Computed values

Task: estimate the HSE result for As1 In1 Te1 [Pnma].
Answer: calculated Eg 0.72 eV

Task: estimate the r²SCAN result for the yttrium scandium phosphide YSc3P3 [P213].
Answer: calculated Eg 0.00 eV

Q: What does DD-r²SCANH with spin-orbit coupling give for the calcium mercury titanium oxide CaHgTi2O6 [P42/nmc]?
A: The calculated Eg is 3.13 eV.

Q: What does HSE give for S3 Se4 Sn8 Te1 [R3m] (lattice fixed to that of Ge8S3Se4Te)?
A: The calculated Eg is 0.00 eV.

Q: What does r²SCAN give for HfMnPd14 [P4/mmm]?
A: The calculated Eg is 0.00 eV.

Task: estimate the r²SCAN result for intermetallic Ru2Rh3Pt [Cmcm].
Answer: calculated Eg 0.00 eV

Task: estimate the HSE result for the (11-20) surface of BiSF [P63mc] (6.0 Å film).
Answer: calculated Eg 3.28 eV

Task: estimate the HSE result for In1 P1 Sb1 Sr2 [P21/m].
Answer: calculated Eg 0.00 eV

Q: What does HSE give for cubic HfO2 [Fm-3m]?
A: The calculated Eg is 5.41 eV.
Experiment gives HfO2 (phase not stated) a band gap of 5.8 eV.

Q: What does HSE give for the zinc vanadium oxide ZnV4O11 [C2/m]?
A: The calculated Eg is 3.12 eV.

Task: estimate the HSE result for AgHgSBr [Pmma].
Answer: calculated Eg 2.39 eV

Q: What does GGA-PBEsol give for Ge2 Ir1 Ni3 Si2 [Pm] (+2.4% axial strain in the [001] direction)?
A: The calculated Eg is 0.00 eV.

Q: What does HSE give for the copper zinc selenide Cu2ZnSe3 [Cc]?
A: The calculated Eg is 0.00 eV.

Task: estimate the GW (G0W0@PBE) result for hafnium zirconate [P-4m2].
Answer: calculated Eg 5.88 eV

Q: What does HSE give for C6H13O3P [P21/m]?
A: The calculated Eg is 7.40 eV.

Task: estimate the DD-RSH-CAM with spin-orbit coupling result for S2 Te1 Y2 [Immm].
Answer: calculated Eg 2.71 eV

Q: What does RS-DDH give for the indium gallium oxide InGaO3 [Cmc21] (ε = +1.5% along [100], all other strain components zero)?
A: The calculated Eg is 3.96 eV.
In experiments on unstrained InGaO3 (β-Ga2O3 type, C2/m), the band gap is 3.3 eV (approximate).

Q: What does HSE give for Gd1 O2 S1 Y1 [P3m1]?
A: The calculated Eg is 4.12 eV.

Task: estimate the HSE result for the rubidium holmium sulfide RbHoS2 [R-3m] (remark: 4f levels left out).
Answer: calculated Eg 3.21 eV

Task: estimate the HSE result for Na3AgSn2O6 [C2/m].
Answer: calculated Eg 2.38 eV

Q: What does vdW-DF2 give for Hg2 S2 Se1 Te2 Zn3 [Cm]?
A: The calculated Eg is 0.00 eV.

Task: estimate the r²SCAN+U result for CsCr2ZrO8 [P-3m1].
Answer: calculated Eg 0.00 eV

Q: What does HSE give for intermetallic CuAu4Ga [Cmmm]?
A: The calculated Eg is 0.00 eV.

Q: What does HSE give for B1 Cs1 Se2 [C2/c]?
A: The calculated Eg is 3.29 eV.